Compound	Symmetry	Theory	Remark	Electronic thermal conductivity from the Wiedemann–Franz law at room temperature [W/(m K)]	Ratio of bulk modulus to shear modulus	Longitudinal wave speed cL [km/s]	Transverse sound velocity [km/s]	vm [km/s]	θ_Debye [K]	κ_min [W/(m K)]
nickel monoaluminide	P2₁3	r2SCAN meta-GGA	metallic, and in good metals electrons carry most of the heat	34	1.87	7.02	3.92	4.37	568	1.6
Sc4In2CN	P-3m1	r2SCAN meta-GGA	metallic, and in good metals electrons carry most of the heat	27	1.45	6.12	3.67	4.06	463	1.1
MgCoGe	P4/nmm	r2SCAN meta-GGA	metallic, and in good metals electrons carry most of the heat	43	1.56	5.37	3.16	3.50	422	1.1